[r2SCAN] intermetallic Ta6VMn5 (Cmmm): net magnetic moment = 0.1 μB per atom